Computed values

We ran r²SCAN+rVV10 on orthorhombic Sn2SiSe4 (P212121) and found that its density is 4.89 g/cm³, its energy above competing phases is 30 meV/atom and its cohesive energy is 3.66 eV/atom.

We ran r²SCAN+rVV10 on amorphous Ge31Sb23As8Te38 (remark: a learned potential made the glass) and found that its density is 5.633 g/cm³, its Young's modulus is 28.915 GPa, its mean coordination is 2.993, its mean bond length is 2.711 Å and its formation energy is 0.074 eV/atom.

We ran r2SCAN on hexagonal Sr2LaTi3H3O6 (P63/mmc) and found that its density is 5.01 g/cm³, its energy above competing phases is 76 meV/atom, its cohesive energy is 5.51 eV/atom and its states at Fermi level is 0.16 per eV per atom.

When tetragonal In8PbSb (P4/m) is calculated with r2SCAN, the density is 7.62 g/cm³, the cohesive energy is 2.43 eV/atom and the states at Fermi level is 0.441 per eV per atom.

When Sc2TiO5 (Pnma) is calculated with r2SCAN, the density is 4.06 g/cm³ and the cohesive energy is 7.00 eV/atom.

We ran r²SCAN+rVV10 on a-HfO2-La2O3-Al2O3-Ta2O5 (18.7 mol% La2O3, 17.3 mol% Al2O3 and 7.9 mol% Ta2O5, balance HfO2) (remark: a learned potential made the glass) and found that its density is 7.21 g/cm³.

We ran r2SCAN on trigonal Pb5HgS3Te3 (P3m1) and found that its density is 7.974 g/cm³, its mean distance to the nearest neighbour is 3.002 Å, its lattice constant a is 4.389 Å, its lattice constant c is 21.42 Å and its mean distance from the Hg site to its 6 nearest neighbours is 2.994 Å.

We ran a learned potential on a-SiO2-Ta2O5-Sc2O3 (22.1 mol% Ta2O5 and 12.1 mol% Sc2O3, balance SiO2) and found that its density is 4.152 g/cm³, its number density is 66.999 atoms/nm³ and its mean coordination of the cations is 4.717.

We ran r²SCAN+rVV10 on a-Sn0.62Zn0.38O1.62 (remark: a learned potential made the glass) and found that its density is 6.298 g/cm³, its Young's modulus is 108.836 GPa, its mean coordination of the cations is 5.358, its mean bond length is 2.048 Å and its formation energy is -1.700 eV/atom.

In experiments on Cu2HgSnTe4 (I-42m), the density is 6.7539 g/cm³ (tetragonal, calculated from lattice parameters, X-ray diffraction). When stannite Cu2HgSnTe4 is calculated with PBEsol, the density is 6.74 g/cm³, the energy above competing phases is 21 meV/atom and the states at Fermi level is 0.07 per eV per atom.

We ran r2SCAN on SrPt2Ge2 (I4/mmm) and found that its density is 10.30 g/cm³, its energy above competing phases is 68 meV/atom, its cohesive energy is 4.97 eV/atom and its states at Fermi level is 0.49 per eV per atom.

When triclinic K2NaAlGeS5 (P1) is calculated with r2SCAN, the density is 2.01 g/cm³, the energy above competing phases is 89 meV/atom and the cohesive energy is 3.66 eV/atom.

We ran r2SCAN on rhombohedral ScTaCN (R3m) and found that its density is 9.28 g/cm³, its energy above competing phases is 113 meV/atom, its cohesive energy is 7.40 eV/atom and its states at Fermi level is 0.28 per eV per atom.

When a-Ag23Se51Si26 is calculated with r²SCAN+rVV10 (remark: a learned potential made the glass), the density is 4.903 g/cm³, the Young's modulus is 31.337 GPa, the mean coordination is 3.747, the mean bond length is 2.526 Å and the formation energy is -0.235 eV/atom.

When hexagonal TiAuAl (P63/mmc) is calculated with r2SCAN, the density is 9.19 g/cm³, the energy above competing phases is -33 meV/atom, the cohesive energy is 4.46 eV/atom and the states at Fermi level is 0.57 per eV per atom.

We ran r²SCAN+rVV10 on orthorhombic InAlTe5 (Cmc21) and found that its density is 5.37 g/cm³ and its cohesive energy is 3.02 eV/atom.

When monoclinic Ba3Sr2SnS6 (C2) is calculated with r2SCAN, the density is 4.123 g/cm³, the mean distance to the nearest neighbour is 2.981 Å, the lattice constant a is 7.641 Å, the lattice constant b is 13.23 Å, the lattice constant c is 7.578 Å and the β of the conventional cell is 109.1 °.

When tetragonal Nb2PdSn (P4/mmm) is calculated with r2SCAN (remark: elastically unstable), the density is 9.64 g/cm³.

We ran PBEsol on tetragonal U2Ir2Sn (P4/mbm) and found that its density is 16.22 g/cm³, its mean distance to the nearest neighbour is 2.782 Å, its lattice constant a is 7.580 Å, its lattice constant c is 3.490 Å and its mean distance from the Ir site to its 9 nearest neighbours is 2.872 Å.

We ran rev-vdW-DF2 on orthorhombic ZrSeBr (Pmmn) and found that its density is 5.44 g/cm³, its energy above competing phases is -4 meV/atom and its states at Fermi level is 0.44 per eV per atom.

Experimentally, Ag3AuS2 (uytenbogaardtite, R-3c) has a density of 8.45 g/cm³ (calculated from cell, X-ray). When rhombohedral Ag3AuS2 (R-3m) is calculated with HSE06, the density is 6.162 g/cm³, the mean distance to the nearest neighbour is 2.327 Å, the lattice constant a is 7.897 Å, the lattice constant c is 8.753 Å and the mean distance from the S site to its 4 nearest neighbours is 2.346 Å.

In the lab, SnS (Pnma) shows a density of 5.22 g/cm³ (orthorhombic, 298 K) and a cohesive energy of 682 kJ/mol, or 3.53 eV per atom (heats of formation). We ran r²SCAN+rVV10 on herzenbergite (stannous sulfide) and found that its density is 5.05 g/cm³ and its cohesive energy is 3.76 eV/atom.

As measured, CuS2 (Pa-3) has a density of 4.24 g/cm³ (pyrite type). We ran r2SCAN on CuS2 (Pa-3) and found that its density is 4.38 g/cm³, its energy above competing phases is 10 meV/atom, its cohesive energy is 3.45 eV/atom and its states at Fermi level is 0.48 per eV per atom.

We ran r2SCAN on rhombohedral Ni3Pt2 (R-3m) and found that its density is 14.52 g/cm³, its energy above competing phases is 117 meV/atom, its cohesive energy is 5.06 eV/atom and its states at Fermi level is 0.61 per eV per atom.

When SrAu2O4 (I41/a) is calculated with r2SCAN, the density is 9.21 g/cm³, the energy above competing phases is -220 meV/atom and the cohesive energy is 4.10 eV/atom.

We ran rev-vdW-DF2 on rhombohedral Sb2TeSe2 (R3m) and found that its density is 6.06 g/cm³ and its energy above competing phases is -2 meV/atom.

We ran r²SCAN+U on orthorhombic Mg2Mn2VO5 (Immm) and found that its density is 4.74 g/cm³ and its energy above competing phases is 42 meV/atom.

We ran r2SCAN on CdGeSb2Te4I2 (P-3m1) and found that its density is 5.78 g/cm³, its energy above competing phases is 15 meV/atom and its cohesive energy is 2.45 eV/atom.

We ran r²SCAN+rVV10 on triclinic GaVSi7O18 (P1) and found that its density is 2.92 g/cm³, its energy above competing phases is 27 meV/atom and its cohesive energy is 6.32 eV/atom.

We ran r2SCAN on CaBeO2 (P3121) and found that its density is 3.21 g/cm³, its energy above competing phases is 33 meV/atom and its cohesive energy is 5.94 eV/atom.

When cubic Sr5Ti3Si16N28 (P-43m) is calculated with r2SCAN, the density is 4.09 g/cm³, the energy above competing phases is 123 meV/atom, the cohesive energy is 5.77 eV/atom and the states at Fermi level is 0.09 per eV per atom.

We ran r2SCAN on triclinic Nb48FeSi15 (P1) and found that its density is 7.53 g/cm³, its energy above competing phases is 24 meV/atom, its cohesive energy is 6.43 eV/atom and its states at Fermi level is 0.63 per eV per atom.